Computed values

Q: What does the Boltzmann equation for a metal (r²SCAN, scaled by Ziman's formula, with PBEsol's spin-orbit correction) give for Hf2Ga [I4/mcm, #140]?
A: The phonon contribution to the resistivity at 77 K from Ziman's formula with the r2SCAN functional and any spin-orbit coupling (SOC) correction is 7.18 uOhm cm.

Q: What does the Boltzmann equation for a metal (r²SCAN, scaled by Ziman's formula, with PBEsol's spin-orbit correction) give for Li3Pt4Al [Im-3m, #229] (spin-orbit: if heavy)?
A: The phonon contribution to the resistivity at 77 K from Ziman's formula with the r2SCAN functional and any spin-orbit coupling (SOC) correction is 0.98 uOhm cm.